DFT results

* tetragonal YRhAl5 in P4/mmm, #123: BLYP volume of the conventional unit cell (7 atoms) 132.7 Å³
* cubic LiGeSb in F-43m, #216: r2SCAN unit-cell volume (12 atoms) 249.4 Å³
* Sr2Se3 in I41md: LDA cell volume V 525.4 Å³, number of atoms in the cell 20
* orthorhombic KV4O10 in Cmcm, #63: RPBE (remark: it relaxed far from the starting structure) unit cell volume (Z = 4) 1003 Å³
* monoclinic Ge2SiN4 in Cc, #9: PBEsol volume of the conventional unit cell (28 atoms) 300.2 Å³, volume per atom 10.72 Å³
* monoclinic Pb2CdSnSe2S2 in Pm, #6: PET-MAD-S 1.6 (machine-learned potential) unit cell volume 621.5 Å³, number of formula units Z 3, volume per atom 25.89 Å³
* Mg4Ni2SiO8 in I4/mmm: HSE06 unit-cell volume 284.1 Å³, number of atoms in the cell 30
* triclinic niobium pentaiodide in P-1, #2: SCAN volume of the conventional unit cell (Z = 2) 490.9 Å³
* tetragonal ThNiSi in I41md, #109: BEEF-vdW volume of the conventional unit cell 235.4 Å³, number of formula units Z 4, volume per atom 19.62 Å³
* BaN2 in C2/c: r2SCAN volume of the unit cell (12 atoms) 221.8 Å³
* HfZr3O8 in R-3m: PBEsol unit cell volume (hexagonal axes) 388.4 Å³, number of formula units Z 3
* MgBeCd4Se2Te4 in C2: r2SCAN cell volume 725.9 Å³, number of formula units Z 2
* tetragonal Pt5HgP in P4/mmm, #123: SevenNet-l3i5 (machine-learned potential) volume of the conventional unit cell 114.6 Å³, number of formula units Z 1, volume per atom 16.37 Å³
* tetragonal Rb2SrNp2O7 in I4/mmm, #139: r2SCAN unit-cell volume 421.7 Å³, number of formula units Z 2, volume per atom 17.57 Å³
* cubic ScIrCoSn in F-43m, #216: PET-OMat-S (machine-learned potential) unit cell volume 259.7 Å³, number of atoms in the cell 16, volume per atom 16.23 Å³
* monoclinic Pd8SnGe in C2/m, #12: r2SCAN unit cell volume 333.0 Å³, number of formula units Z 2, volume per atom 16.65 Å³
* cubic Sc4RhAl12 in Im-3m, #229: r2SCAN cell volume 583.8 Å³, number of atoms in the cell 34
* orthorhombic sodium hydroxide in Pbcm, #57: PBEsol+D3 unit-cell volume 108.6 Å³, number of atoms in the cell 12, volume per atom 9.054 Å³
* BN in F-43m: revPBE+D3 cell volume (8 atoms) 46.72 Å³, volume per atom 5.840 Å³
* rhombohedral Nb2Ru5 in R-3m, #166: HSE06 volume of the unit cell (hexagonal axes, Z = 3) 305.1 Å³
* rhombohedral Ca6MgTl in R-3m, #166: r2SCAN unit cell volume (hexagonal axes) 828.1 Å³, number of atoms in the cell 24
* Hf3Ir2Cu in P2/m: PBEsol (remark: doubtful: it relaxed to a cell whose proportions differ from the given one's by over 8%) cell volume (Z = 1) 101.3 Å³, volume per atom 16.89 Å³
* W2BeB in Amm2: PBE unit cell volume (8 atoms) 87.52 Å³
* tetragonal LiGe in I41/amd, #141: PBEsol unit-cell volume 368.8 Å³, number of atoms in the cell 24
* RhNiAl2 in Fm-3m: r2SCAN volume of the unit cell 201.7 Å³, number of atoms in the cell 16
* trigonal Pt3Pd2Zn4 in P-3m1, #164: r2SCAN+D3(BJ)-ATM conventional cell volume (Z = 1) 127.2 Å³, volume per atom 14.14 Å³
* cubic LuFe2 in Fd-3m, #227: MACE-MPA-0 (machine-learned potential) cell volume V (24 atoms) 370.2 Å³, volume per atom 15.43 Å³
* monoclinic SrCaLaTaO6 in P21, #4: HSE06 unit cell volume (Z = 2) 281.8 Å³
* orthorhombic Sr3Au2Al9 in Immm, #71: r2SCAN unit cell volume (28 atoms) 599.8 Å³
* hexagonal cadmium sulfide: r2SCAN+rVV10 cell volume (Z = 2) 100.2 Å³, volume per atom 25.05 Å³
* orthorhombic HfV2Al2In2 in Imm2, #44: HSE06 unit cell volume 241.7 Å³, number of atoms in the cell 14, volume per atom 17.27 Å³
* IrRhNi2Al4 in P4/mmm: r2SCAN unit cell volume (8 atoms) 100.6 Å³, volume per atom 12.57 Å³